Ni4Cu5 intermetallic (I4/mmm, tetragonal) / EAM (force field) / volume of the conventional unit cell (18 atoms): 205.4 Å³ / volume per atom: 11.41 Å³
In4Sb2S9 (P-3c1, trigonal) / DFT (r2SCAN) / volume of the conventional unit cell: 704.1 Å³ / number of formula units Z: 2
BaCuSn2 intermetallic (Cmcm, orthorhombic) / DFT (r2SCAN) / volume of the conventional unit cell: 439.2 Å³ / number of atoms in the cell: 16
Sn6Ge2TeSe7 (I4/mmm, tetragonal) / SG4 / volume of the conventional unit cell: 809.0 Å³ / number of formula units Z: 2
SbSeI (Pnma, orthorhombic) / revPBE (remark: it relaxed far from the starting structure) / volume of the conventional unit cell (Z = 4): 659.2 Å³
mercury fluoride (HgF) (I4/mmm, tetragonal) / HSE06+D3 / volume of the conventional unit cell (8 atoms): 147.8 Å³
CoSc2VN4 (P21/c) / DFT (r2SCAN) / volume of the conventional unit cell: 317.4 Å³ / number of atoms in the cell: 32
Ti2ClF7 (Cm) / r2SCAN+rVV10 / volume of the conventional unit cell: 293.6 Å³ / number of formula units Z: 2 / volume per atom: 14.68 Å³
magnesium vanadium oxide (MgV2O6) (C2, monoclinic) / r2SCAN+rVV10 / volume of the conventional unit cell: 281.3 Å³ / number of formula units Z: 2
high quartz (SiO2) / optB86b-vdW / volume of the conventional unit cell (Z = 3): 124.9 Å³ / volume per atom: 13.87 Å³
Rb3CsTeHI (Imm2, orthorhombic) / PBEsol+D3(BJ) / volume of the conventional unit cell (14 atoms): 531.6 Å³
strontium indium nitride (SrInN) (P4/nmm, tetragonal) / r2SCAN+rVV10 / volume of the conventional unit cell: 123.2 Å³ / number of formula units Z: 2
GaSbNP (P3m1, trigonal) / DFT (LDA) / volume of the conventional unit cell: 148.1 Å³ / number of formula units Z: 2
lead cadmium tin selenide (PbCdSn2Se4) (Cmmm, orthorhombic) / PET-MAD-S 1.6 (machine-learned potential) / volume of the conventional unit cell: 426.7 Å³ / number of atoms in the cell: 16
Sr2Rh2GeSi (P4mm) / TPSS / volume of the conventional unit cell: 142.0 Å³ / number of atoms in the cell: 6 / volume per atom: 23.66 Å³
beryllium zinc cadmium sulfide (BeZn2CdS4) (P-42m, tetragonal) / DFT (PBEsol) / volume of the conventional unit cell: 152.4 Å³ / number of formula units Z: 1
EuPt5Sn intermetallic (R-3, rhombohedral) / PBE+U / volume of the conventional unit cell (hexagonal axes, Z = 6): 803.5 Å³ / volume per atom: 19.13 Å³
barium tin telluride (BaSn2Te3) (P-3m1, trigonal) / PET-OMat-S (machine-learned potential) / volume of the conventional unit cell: 220.7 Å³ / number of formula units Z: 1
calcium hafnium zirconium telluride (Ca2HfZrTe6) (P21/c, monoclinic) / DFT (PBEsol) / volume of the conventional unit cell: 594.4 Å³ / number of atoms in the cell: 20 / volume per atom: 29.72 Å³
gadolinium ruthenium germanide (GdRu2Ge2) (I4/mmm, tetragonal) / DFT (PBEsol) / volume of the conventional unit cell: 174.7 Å³ / number of atoms in the cell: 10
HfTa5C3Si3 (Cm, monoclinic) / DFT (PBEsol) / volume of the conventional unit cell (Z = 2): 334.3 Å³ / volume per atom: 13.93 Å³
H4NI (P4/nmm) / rVV10 / volume of the conventional unit cell (12 atoms): 162.4 Å³
Rb6ICl5 (P-62m, hexagonal) / r2SCAN+rVV10 / volume of the conventional unit cell (12 atoms): 445.2 Å³ / volume per atom: 37.10 Å³
hafnium zirconium titanium sulfide (HfZr2TiS8) (C222, orthorhombic) / hybrid DFT (HSE06) / volume of the conventional unit cell: 552.7 Å³ / number of atoms in the cell: 24
silver mercury indium telluride (Ag3Hg2In3Te8) (P-4, tetragonal) / DFT (r2SCAN) / volume of the conventional unit cell (16 atoms): 550.9 Å³
Cs3H2F (Immm, orthorhombic) / PBEsol+D3(BJ) / volume of the conventional unit cell (Z = 2): 324.9 Å³
AlSb24As7S48 (Cm, monoclinic) / r2SCAN+D4 / volume of the conventional unit cell: 3931 Å³ / number of atoms in the cell: 160
rock-salt ZrN (Fm-3m) / revPBE / volume of the conventional unit cell (8 atoms): 97.87 Å³
CsGdSe2 (R-3m) / DFT (PBE) / volume of the conventional unit cell (hexagonal axes): 405.5 Å³ / number of atoms in the cell: 12
double perovskite YNaCs2Br6 / PET-OMat-S (machine-learned potential) / volume of the conventional unit cell: 1522 Å³ / number of formula units Z: 4
Ti8Ni2AgPd intermetallic (I4/mmm, tetragonal) / HSE03 / volume of the conventional unit cell: 371.7 Å³ / number of atoms in the cell: 24
manganese nickel aluminum germanide (MnNi4Al2Ge) (R-3m, rhombohedral) / DFT (r2SCAN) / volume of the conventional unit cell (hexagonal axes, Z = 3): 286.3 Å³